DFT results

- FrTiPo2 (C2/c): r2SCAN+rVV10 volume 44.0 Å³ per atom
- Mg2In2Bi (P4/mbm): r2SCAN+rVV10 absorption of a small sphere in water (400 to 700 nm) 9.6 μm²/μm³, absorption of a small sphere in water (700 to 1350 nm) 1.3 μm²/μm³
- EuSi6 (Cmcm): r²SCAN resistivity times mean free path along worst axis 48.7 ×10⁻¹⁶ Ω m², spin polarisation of current -7 %
- PdAsS (P213), (100) surface: RPBE surface energy 0.26 J/m²
- CsCaHF2 (P4/mmm): HSE06 theoretical least direct gap 5.78 eV, theoretical band gap with spin-orbit coupling 5.59 eV
- Y3ONSe2 (C2/m): r²SCAN quadrupole coupling size (N) 0.875 MHz, highest NQR line (N) 0.698 MHz
- YFe2Al2C (P4/mmm): r²SCAN unscreened plasma energy of free electrons 3.08 eV, lowest plasmon 16.18 eV, sunlight absorbed by an opaque piece 48 %, daylight through a 10 nm film 34 %, mean interband ε2 from 800 to 2500 nm 32
- Ti3Mo5 (Im-3m): PET-OMat-S (machine-learned potential) volume 15.7 Å³ per atom
- Cr4CoIr3 (I4/mmm): r2SCAN + SOC orbital moments (spins along a, Co) 0.064 μB, orbital moments (spins along b, Cr) 0.028 μB
- Sr6TiO8 (Fm-3m), Al replacing Ti (Al_Ti): HSE06 transition level above valence band (0/-1) 0.89 eV, transition level below conduction band (0/-1) 3.85 eV
- Y6IrS5 (C2/m): r²SCAN states at the Fermi level per eV per atom of its element (Y 4d) 0.92, states at the Fermi level per eV per atom of its element (Ir 5d) 0.33, states at the Fermi level per eV per atom of its element (S 3p) 0.076
- Sr2Pt4CuSn3 (P-4m2): r²SCAN colour CIELAB (L*) 77, colour CIELAB (a*) -1, colour CIELAB (b*) 4, colour CIELAB (C*) 5
- F-43m YNiSb(110) on F-43m InSb(110): r2SCAN+rVV10 with HSE06 band edges valence offset (film less substrate) 0.232 eV, conduction offset (film less substrate) 0.544 eV
- CaAl2Te4 (P4/nbm): HSE06 theoretical band gap 1.99 eV
- K5Pr4Si4O16F (I-4): r²SCAN electrons per atom (filled shells, K 3p) 5.9, band centre from the valence band top (filled shells, K 3p) -11.31 eV, electrons per atom (filled shells, Pr 5d) 1.2, band centre from the valence band top (filled shells, Pr 5d) -2.40 eV, electrons per atom (filled shells, Si 3p) 0.9, band centre from the valence band top (filled shells, Si 3p) -3.31 eV
- Ag2Sn2Bi (P4/mbm): r²SCAN nearest neighbours (Ag–Ag) 2.93 Å, nearest neighbours (Ag–Sn) 2.99 Å, nearest neighbours (Ag–Bi) 3.27 Å
- ZnHfN (P3m1): r²SCAN volume 14.0 Å³ per atom
- Zr3NbC4 (R-3m): r²SCAN interband ε2 (3 eV) 13, interband ε2 (5 eV) 10
- CaIrP (P-6m2): LDA bulk modulus 119 GPa
- HgPdP2O7 (C2/c): r²SCAN vibrational free energy (50 K) 87 meV/atom, vibrational free energy (100 K) 84 meV/atom, vibrational free energy (200 K) 73 meV/atom, vibrational free energy (298 K) 55 meV/atom, vibrational free energy (600 K) -30 meV/atom, vibrational free energy (1000 K) -196 meV/atom
- RuSi2 (Cmce), (001) surface, ending in 2 Si over 2 Ru, from the bulk band edges: HSE06 surface electron affinity 3.53 eV
- ZrRh2IrB (P4/mmm): r²SCAN states at the Fermi level 0.030 per eV per atom
- InGa4Bi (F-43m): r²SCAN energy of formation 0.19 eV per atom
- Ba3MgSn (P2_1/c), Mössbauer signal from 119Sn nuclei: r²SCAN isomer shift against CaSnO3 or SnO2 (Sn) 1.89 mm/s, quadrupole splitting (Sn) -0.41 mm/s, field gradient Vzz (Sn) 4.65 ×10²¹ V/m², field gradient's asymmetry (Sn) 0.64
- Nb2Pd3Se8 (Pbam), native Nb interstitial (Nb_i), optimal growth conditions for forming the defect: r2SCAN with HSE06 band edges formation energy with Fermi level at valence band top (charge +4) 0.66 eV, formation energy with Fermi level at valence band top (charge +3) 0.61 eV
- 4H-SiC, Cl–C complex (Cl_C–C_Si): r²SCAN (remark: C_Si–Cl_C(-1) can rearrange into a lower defect; C_Si–Cl_C can rearrange into a lower defect) transition level above valence band (0/-1) 2.50 eV
- LaZrTaIr2 (I-4m2): r²SCAN volume 21.9 Å³ per atom
- CaSn3S4 (Pm): r2SCAN+rVV10 energy above hull 56 meV/atom, cohesive energy 4.07 eV/atom, density 4.53 g/cm³, formation energy with spin-orbit coupling -0.949 eV/atom
- LaIrGe2Sn (I4mm): r2SCAN+rVV10 volume 21.5 Å³ per atom
- Ga2SeS2 (Imm2): HSE06 theoretical least direct gap 1.81 eV, theoretical band gap with spin-orbit coupling 1.66 eV
- wurtz-stannite Cu2MgSiSe4: r²SCAN (remark: signs depend on the cell's orientation) piezoelectric stress coefficient (e15) -0.05 C/m², piezoelectric stress coefficient (e24) -0.06 C/m², piezoelectric stress coefficient (e31) -0.12 C/m², piezoelectric stress coefficient (e32) -0.11 C/m², piezoelectric stress coefficient (e33) 0.23 C/m²
- Al2BiAs (I-42d): r²SCAN powder d 51.0 pm/V, largest d with pump and harmonic polarised alike 69.6 pm/V, Miller ratio 0.050 pm/V